First-principles data

At the r2SCAN level, the (101) surface of Ta8Mo (I4/mmm) (12.3 Å film) shows a surface energy of 2.87 J/m2.
According to r2SCAN, LiYSiO₄(1 0 2̄) (P2₁/c) has a surface energy of 1.07 J/m2.
According to PET-OMat-S (machine-learned potential), Mg₅Rh₄In(1 1 0) (P4/mmm) (slab thickness = 8.8 Å) has a surface energy of 1.24 J/m2.
According to r2SCAN, Ti₆ON(101̄0) (P3̄1c) has a surface energy of 2.15 J/m2.